| Compound | Space group | Functional | Result |
|---|---|---|---|
| Ag2CaF12 | P-4m2 | r2SCAN+SOC | valence spin splitting 0.00 meV; conduction spin splitting 0.00 meV |
| K2Sb2TeS3 | P1 | r2SCAN+SOC | valence spin splitting 27 meV; valence spin splitting coefficient α 0.30 eV Å; conduction spin splitting 18 meV; conduction spin splitting coefficient α 0.43 eV Å |
| C16H12CdN10S2 | P-1 | r2SCAN+SOC | valence spin splitting 0.00 meV; valence spin splitting coefficient α 0.00 eV Å; conduction spin splitting 0.00 meV; conduction spin splitting coefficient α 0.00 eV Å |
| KIn(SeO3)2 | Pnma | r2SCAN+SOC | valence spin splitting 0.00 meV; valence spin splitting coefficient α 0.00 eV Å; conduction spin splitting 0.00 meV; conduction spin splitting coefficient α 0.00 eV Å |
| Na(H2S)(SeH) | C2/m | r2SCAN+SOC | valence spin splitting 0.00 meV; valence spin splitting coefficient α 0.00 eV Å; conduction spin splitting 0.00 meV; conduction spin splitting coefficient α 0.00 eV Å |
| TaPbF7 | P2_1/m | r2SCAN+SOC | valence spin splitting 0.00 meV; valence spin splitting coefficient α 0.00 eV Å; conduction spin splitting 0.00 meV; conduction spin splitting coefficient α 0.00 eV Å |
| CrCu2Se4 | P-42m | r2SCAN+SOC | valence spin splitting 0.00 meV; conduction spin splitting 0.00 meV |
| Ag2CeRb2Te4 | C2/m | r2SCAN+SOC | valence spin splitting 0.00 meV; valence spin splitting coefficient α 0.00 eV Å; conduction spin splitting 0.00 meV; conduction spin splitting coefficient α 0.00 eV Å |
| MgCaGe | P-62m | r2SCAN+SOC | valence spin splitting 0.00 meV; conduction spin splitting 0.00 meV |
| BaSiH6 | R-3m | r2SCAN+SOC | valence spin splitting 0.00 meV; valence spin splitting coefficient α 0.00 eV Å; conduction spin splitting 0.00 meV; conduction spin splitting coefficient α 0.00 eV Å |
| MgZnTi2O6 | C2/c | r2SCAN+SOC | valence spin splitting 0.00 meV; valence spin splitting coefficient α 0.00 eV Å; conduction spin splitting 0.00 meV; conduction spin splitting coefficient α 0.00 eV Å |
| NaZnGaBr4 | P21/m | r2SCAN+SOC | valence spin splitting 0.00 meV; valence spin splitting coefficient α 0.00 eV Å; conduction spin splitting 0.00 meV; conduction spin splitting coefficient α 0.00 eV Å |
| Mo2Hg2O7 | P2/c | r2SCAN+SOC | valence spin splitting 0.00 meV; valence spin splitting coefficient α 0.00 eV Å; conduction spin splitting 0.00 meV; conduction spin splitting coefficient α 0.00 eV Å |
| Na3PbIn3Br8 | R-3m | r2SCAN+SOC | valence spin splitting 0.00 meV; valence spin splitting coefficient α 0.00 eV Å; conduction spin splitting 0.00 meV; conduction spin splitting coefficient α 0.00 eV Å |
| C11H9BrN2O2 | P-1 | r2SCAN+SOC | valence spin splitting 0.00 meV; valence spin splitting coefficient α 0.00 eV Å; conduction spin splitting 0.00 meV; conduction spin splitting coefficient α 0.00 eV Å |
| defect pyrochlore sodium metaantimonate | - | r2SCAN+SOC | valence spin splitting 0.00 meV; valence spin splitting coefficient α 0.00 eV Å; conduction spin splitting 0.00 meV; conduction spin splitting coefficient α 0.00 eV Å |
| YAcGeO5 | C2/c | r2SCAN+SOC | valence spin splitting 0.00 meV; valence spin splitting coefficient α 0.00 eV Å; conduction spin splitting 0.00 meV; conduction spin splitting coefficient α 0.00 eV Å |
| CaSr2Br6 | P4_2/mnm | r2SCAN+SOC | valence spin splitting 0.00 meV; valence spin splitting coefficient α 0.00 eV Å; conduction spin splitting 0.00 meV; conduction spin splitting coefficient α 0.00 eV Å |
| VSrO3Cl | Pnma | r2SCAN+SOC | valence spin splitting 0.00 meV; valence spin splitting coefficient α 0.00 eV Å; conduction spin splitting 0.00 meV; conduction spin splitting coefficient α 0.00 eV Å |
| C13H13N3O4 | Pc | r2SCAN+SOC | valence spin splitting 0.00 meV; conduction spin splitting 0.00 meV |
| Cs5InBr6 | C2/m | r2SCAN+SOC | valence spin splitting 0.00 meV; valence spin splitting coefficient α 0.00 eV Å; conduction spin splitting 0.00 meV; conduction spin splitting coefficient α 0.00 eV Å |
| Ca2TlNaO4 | Imma | r2SCAN+SOC | valence spin splitting 0.00 meV; valence spin splitting coefficient α 0.00 eV Å; conduction spin splitting 0.00 meV; conduction spin splitting coefficient α 0.00 eV Å |
| NbNaO2 | P6_3/mmc | r2SCAN+SOC | valence spin splitting 0.00 meV; valence spin splitting coefficient α 0.00 eV Å; conduction spin splitting 0.00 meV; conduction spin splitting coefficient α 0.00 eV Å |
| Sn2BaO3 | Pca2_1 | r2SCAN+SOC | valence spin splitting 2 meV; conduction spin splitting 21 meV |